Calculated properties

We ran r2SCAN on Lu₁₆Zr₁₅SiO₅₆ (Cm) and found that its cell volume V is 2733 Å³, its number of atoms in the cell is 176 and its volume per atom is 15.53 Å³. When La₂AgCuSi₂ (P-6m2) is calculated with MS-PBEl, the cell volume V (Z = 1) is 135.0 Å³. When La₃Si₂ (P4/mbm) is calculated with RPBE, the cell volume V is 288.9 Å³, the number of formula units Z is 2 and the volume per atom is 28.89 Å³. We ran OFR2 on ZrTi₆Sn₃Si (R3m) and found that its cell volume V (hexagonal axes, Z = 3) is 596.8 Å³. When ordered Mg₀.₆₂₅Cd₀.₃₇₅S (P222) is calculated with PBEsol, the cell volume V is 373.3 Å³ and the number of atoms in the cell is 16. When copper tantalum selenide (P-43m) is calculated with PET-OMAD-S (machine-learned potential), the cell volume V is 175.0 Å³ and the number of formula units Z is 1. When C24H15F6O8PS8 (P-1) is calculated with SevenNet-l3i5+D3(BJ) (machine-learned potential) (remark: doubtful: the cell isn't fully relaxed), the cell volume V (Z = 1) is 702.3 Å³. When La₂OS₂ (Ibam) is calculated with LDA, the cell volume V is 428.8 Å³ and the number of atoms in the cell is 20. When NiTeO (P4/nmm) is calculated with HSE12s (remark: doubtful: it relaxed to a cell whose proportions differ from the given one's by over 8%), the cell volume V is 129.1 Å³ and the number of atoms in the cell is 6. We ran PBEsol on BeZn₂Se₃ (Immm) and found that its cell volume V is 205.3 Å³, its number of formula units Z is 2 and its volume per atom is 17.11 Å³. We ran PBEsol on niobium oxyphosphate (P4/nmm) and found that its cell volume V (14 atoms) is 168.6 Å³. We ran PET-OMat-S (machine-learned potential) on Ti2IrAl5 (C222) and found that its cell volume V is 247.1 Å³ and its number of formula units Z is 2. We ran PET-OMat-S (machine-learned potential) on Cu2ZnGeSe3Te (Cm) and found that its cell volume V is 381.3 Å³ and its number of atoms in the cell is 16. We ran PBEsol on Hf₂CrAg (P4/mmm) and found that its cell volume V (Z = 1) is 69.90 Å³ and its volume per atom is 17.47 Å³. When zirconium silicon sulfide (P4/nmm) is calculated with rVV10, the cell volume V (6 atoms) is 105.2 Å³. We ran PBE on ordered ZnSe₀.₅Te₀.₅ (P3m1) and found that its cell volume V (4 atoms) is 110.0 Å³ and its volume per atom is 27.50 Å³.